DFT results

Within DFT-r2SCAN, NbPt<sub>5</sub>Al intermetallic (P4/mmm) is found to have a 4d-projected local density of states at the Fermi level per eV per niobium atom of 0.84, a 5d-projected local density of states at the Fermi level per eV per platinum atom of 0.085 and a 3p-projected local density of states at the Fermi level per eV per aluminum atom of 0.083.
Bi3 O3 S1 (R-3) was studied in DFT-r2SCAN, where its 6s-projected local density of states at the Fermi level per eV per bismuth atom equals 0.034, its 6p-projected local density of states at the Fermi level per eV per bismuth atom equals 0.35, its 2p-projected local density of states at the Fermi level per eV per oxygen atom equals 0.11 and its 3p-projected local density of states at the Fermi level per eV per sulfur atom equals 0.056.
Within DFT-r2SCAN, La<sub>3</sub>Ni<sub>2</sub>Ga<sub>4</sub> intermetallic (C2/m) is found to have a 5d-projected local density of states at the Fermi level per eV per lanthanum atom of 0.42, a 4f-projected local density of states at the Fermi level per eV per lanthanum atom of 0.067, a 3d-projected local density of states at the Fermi level per eV per nickel atom of 0.35, a 4s-projected local density of states at the Fermi level per eV per gallium atom of 0.018 and a 4p-projected local density of states at the Fermi level per eV per gallium atom of 0.31.
Within DFT-r2SCAN, La4Al3Sn (Pmm2) is found to have a 5d-projected local density of states at the Fermi level per eV per lanthanum atom of 0.79, a 4f-projected local density of states at the Fermi level per eV per lanthanum atom of 0.057, a 3p-projected local density of states at the Fermi level per eV per aluminum atom of 0.39, a 5s-projected local density of states at the Fermi level per eV per tin atom of 0.009 and a 5p-projected local density of states at the Fermi level per eV per tin atom of 0.14.
Within r²SCAN+rVV10, Rb<sub>6</sub>NbP<sub>4</sub> (rubidium niobium phosphide) (P6<sub>3</sub>mc) is found to have a 4d-projected local density of states at the Fermi level per eV per niobium atom of 0.025 and a 3p-projected local density of states at the Fermi level per eV per phosphorus atom of 2.51.
CaMg<sub>3</sub>Cu intermetallic (Cmmm) was studied in DFT-r2SCAN, where its 3d-projected local density of states at the Fermi level per eV per calcium atom equals 0.64 and its 3d-projected local density of states at the Fermi level per eV per copper atom equals 0.047.
Within DFT-r2SCAN, Cu1 Li2 Mg2 Pd1 Sn2 (P-4m2) is found to have a 4d-projected local density of states at the Fermi level per eV per palladium atom of 0.14, a 3d-projected local density of states at the Fermi level per eV per copper atom of 0.068, a 5s-projected local density of states at the Fermi level per eV per tin atom of 0.027 and a 5p-projected local density of states at the Fermi level per eV per tin atom of 0.49.
Cr<sub>3</sub>Rh<sub>3</sub>Ir<sub>2</sub> intermetallic (Immm) was studied in DFT-r2SCAN, where its 3d-projected local density of states at the Fermi level per eV per chromium atom equals 0.74, its 4d-projected local density of states at the Fermi level per eV per rhodium atom equals 0.61 and its 5d-projected local density of states at the Fermi level per eV per iridium atom equals 0.78.
Sc<sub>2</sub>Ir<sub>5</sub>ZnSi<sub>2</sub> (scandium iridium zinc silicide) (P4/mbm) was studied in DFT-r2SCAN, where its 3d-projected local density of states at the Fermi level per eV per scandium atom equals 0.28, its 5d-projected local density of states at the Fermi level per eV per iridium atom equals 0.18, its 3d-projected local density of states at the Fermi level per eV per zinc atom equals 0.014 and its 3p-projected local density of states at the Fermi level per eV per silicon atom equals 0.080.
Sr<sub>2</sub>NiCuSb<sub>2</sub> (strontium nickel copper antimonide) (P-6m2) was studied in r²SCAN+rVV10, where its 4d-projected local density of states at the Fermi level per eV per strontium atom equals 0.20, its 3d-projected local density of states at the Fermi level per eV per nickel atom equals 1.45, its 3d-projected local density of states at the Fermi level per eV per copper atom equals 0.091, its 5s-projected local density of states at the Fermi level per eV per antimony atom equals 0.010 and its 5p-projected local density of states at the Fermi level per eV per antimony atom equals 0.40.
Mn<sub>3</sub>FeSe<sub>6</sub> (manganese iron selenide) (R3) was studied in DFT-r2SCAN, where its 3d-projected local density of states at the Fermi level per eV per manganese atom equals 0.21, its 3d-projected local density of states at the Fermi level per eV per iron atom equals 0.63 and its 4p-projected local density of states at the Fermi level per eV per selenium atom equals 0.32.
Within DFT-r2SCAN, YVFe<sub>11</sub> intermetallic (Imm2) is found to have a 4d-projected local density of states at the Fermi level per eV per yttrium atom of 0.26, a 3d-projected local density of states at the Fermi level per eV per vanadium atom of 0.40 and a 3d-projected local density of states at the Fermi level per eV per iron atom of 0.34.
Within DFT-r2SCAN, YbZrAs<sub>2</sub> (ytterbium zirconium arsenide) (R-3m) is found to have a 5d-projected local density of states at the Fermi level per eV per ytterbium atom of 0.088, a 4f-projected local density of states at the Fermi level per eV per ytterbium atom of 0.99, a 4d-projected local density of states at the Fermi level per eV per zirconium atom of 0.21, a 4s-projected local density of states at the Fermi level per eV per arsenic atom of 0.001 and a 4p-projected local density of states at the Fermi level per eV per arsenic atom of 0.12.
Within r²SCAN+rVV10, Ca<sub>3</sub>LaY<sub>2</sub>Te<sub>6</sub> (calcium lanthanum yttrium telluride) (C2/m) is found to have a 3d-projected local density of states at the Fermi level per eV per calcium atom of 0.29, a 5d-projected local density of states at the Fermi level per eV per lanthanum atom of 1.14, a 4f-projected local density of states at the Fermi level per eV per lanthanum atom of 0.18, a 4d-projected local density of states at the Fermi level per eV per yttrium atom of 1.13, a 5s-projected local density of states at the Fermi level per eV per tellurium atom of 0.004 and a 5p-projected local density of states at the Fermi level per eV per tellurium atom of 0.065.
Within DFT-r2SCAN, Ca<sub>6</sub>ZnGa<sub>5</sub> intermetallic (Cmmm) is found to have a 3d-projected local density of states at the Fermi level per eV per calcium atom of 0.33, a 3d-projected local density of states at the Fermi level per eV per zinc atom of 0.007, a 4s-projected local density of states at the Fermi level per eV per gallium atom of 0.036 and a 4p-projected local density of states at the Fermi level per eV per gallium atom of 0.54.
Within DFT-r2SCAN, YPd<sub>4</sub>Si<sub>2</sub> (yttrium palladium silicide) (P4<sub>2</sub>/mnm) is found to have a 4d-projected local density of states at the Fermi level per eV per yttrium atom of 0.62, a 4d-projected local density of states at the Fermi level per eV per palladium atom of 0.28 and a 3p-projected local density of states at the Fermi level per eV per silicon atom of 0.48.
Y4Rh2Au (R-3m) was studied in DFT-r2SCAN, where its 4d-projected local density of states at the Fermi level per eV per yttrium atom equals 0.59, its 4d-projected local density of states at the Fermi level per eV per rhodium atom equals 0.25 and its 5d-projected local density of states at the Fermi level per eV per gold atom equals 0.087.
Within DFT-r2SCAN, NiGeAs4 (P21/c) is found to have a 3d-projected local density of states at the Fermi level per eV per nickel atom of 0.33, a 4s-projected local density of states at the Fermi level per eV per germanium atom of 0.075, a 4p-projected local density of states at the Fermi level per eV per germanium atom of 0.066, a 4s-projected local density of states at the Fermi level per eV per arsenic atom of 0.028 and a 4p-projected local density of states at the Fermi level per eV per arsenic atom of 0.22.
Within DFT-r2SCAN, LaIn<sub>2</sub>Ge<sub>2</sub> (lanthanum indium germanide) (P-3m1) is found to have a 5d-projected local density of states at the Fermi level per eV per lanthanum atom of 0.55, a 4f-projected local density of states at the Fermi level per eV per lanthanum atom of 0.087, a 5s-projected local density of states at the Fermi level per eV per indium atom of 0.18, a 5p-projected local density of states at the Fermi level per eV per indium atom of 0.17, a 4s-projected local density of states at the Fermi level per eV per germanium atom of 0.040 and a 4p-projected local density of states at the Fermi level per eV per germanium atom of 0.18.
Within DFT-r2SCAN, NaHgIn intermetallic (P-6m2) is found to have a 5d-projected local density of states at the Fermi level per eV per mercury atom of 0.015, a 5s-projected local density of states at the Fermi level per eV per indium atom of 0.066 and a 5p-projected local density of states at the Fermi level per eV per indium atom of 0.62.
BaNi3Sn2 (P63/mmc) was studied in DFT-r2SCAN, where its 5d-projected local density of states at the Fermi level per eV per barium atom equals 0.71, its 3d-projected local density of states at the Fermi level per eV per nickel atom equals 0.64, its 5s-projected local density of states at the Fermi level per eV per tin atom equals 0.040 and its 5p-projected local density of states at the Fermi level per eV per tin atom equals 0.34.
LaCoIn<sub>2</sub>Te (lanthanum cobalt indium telluride) (P4/mmm) was studied in r²SCAN+rVV10, where its 5p-projected local density of states at the Fermi level per eV per tellurium atom equals 0.083.
La<sub>8</sub>Au<sub>2</sub>Al intermetallic (Imm2) was studied in DFT-r2SCAN, where its 5d-projected local density of states at the Fermi level per eV per lanthanum atom equals 0.98, its 4f-projected local density of states at the Fermi level per eV per lanthanum atom equals 0.12, its 5d-projected local density of states at the Fermi level per eV per gold atom equals 0.085 and its 3p-projected local density of states at the Fermi level per eV per aluminum atom equals 0.37.
Sc<sub>2</sub>HfCo<sub>5</sub>B<sub>2</sub> (scandium hafnium cobalt boride) (P4/mbm) was studied in DFT-r2SCAN, where its 3d-projected local density of states at the Fermi level per eV per scandium atom equals 0.16, its 5d-projected local density of states at the Fermi level per eV per hafnium atom equals 0.13, its 3d-projected local density of states at the Fermi level per eV per cobalt atom equals 0.21 and its 2p-projected local density of states at the Fermi level per eV per boron atom equals 0.093.
Within r²SCAN+rVV10, SrYBi2 (R-3m) is found to have a 4d-projected local density of states at the Fermi level per eV per strontium atom of 0.31, a 4d-projected local density of states at the Fermi level per eV per yttrium atom of 0.24, a 6s-projected local density of states at the Fermi level per eV per bismuth atom of 0.006 and a 6p-projected local density of states at the Fermi level per eV per bismuth atom of 0.87.
Cu5Au2Zn2 (C2) was studied in DFT-r2SCAN, where its 3d-projected local density of states at the Fermi level per eV per copper atom equals 0.084, its 5d-projected local density of states at the Fermi level per eV per gold atom equals 0.068 and its 3d-projected local density of states at the Fermi level per eV per zinc atom equals 0.006.
At3 Ba4 P1 (Cmmm) was studied in r²SCAN+rVV10, where its 5d-projected local density of states at the Fermi level per eV per barium atom equals 0.84, its 3p-projected local density of states at the Fermi level per eV per phosphorus atom equals 0.042 and its 6p-projected local density of states at the Fermi level per eV per astatine atom equals 0.038.
Within DFT-r2SCAN, V<sub>15</sub>Ru intermetallic (Pm-3m) is found to have a 3d-projected local density of states at the Fermi level per eV per vanadium atom of 1.29 and a 4d-projected local density of states at the Fermi level per eV per ruthenium atom of 0.30.
HoRh2Si2 (I4/mmm) was studied in DFT-r2SCAN, where its 5d-projected local density of states at the Fermi level per eV per holmium atom equals 0.66, its 4d-projected local density of states at the Fermi level per eV per rhodium atom equals 0.39 and its 3p-projected local density of states at the Fermi level per eV per silicon atom equals 0.24.
Within DFT-r2SCAN, NbNi4Pd (F-43m) is found to have a 4d-projected local density of states at the Fermi level per eV per niobium atom of 0.40, a 3d-projected local density of states at the Fermi level per eV per nickel atom of 0.57 and a 4d-projected local density of states at the Fermi level per eV per palladium atom of 0.13.
Within DFT-r2SCAN, MnP-type CoAs is found to have a 3d-projected local density of states at the Fermi level per eV per cobalt atom of 0.47, a 4s-projected local density of states at the Fermi level per eV per arsenic atom of 0.038 and a 4p-projected local density of states at the Fermi level per eV per arsenic atom of 0.17.
Y<sub>2</sub>PdAl<sub>3</sub> intermetallic (P6<sub>3</sub>/mmc) was studied in DFT-r2SCAN, where its 4d-projected local density of states at the Fermi level per eV per yttrium atom equals 1.09, its 4d-projected local density of states at the Fermi level per eV per palladium atom equals 0.31 and its 3p-projected local density of states at the Fermi level per eV per aluminum atom equals 0.27.